DFT (r2SCAN) gives YMn₂PN in #63 an elastic constant C11 of 221 GPa, an elastic constant C12 of 76.2 GPa, an elastic constant C13 of 62.7 GPa, an elastic constant C22 of 213 GPa, an elastic constant C23 of 28.6 GPa and an elastic constant C33 of 245 GPa.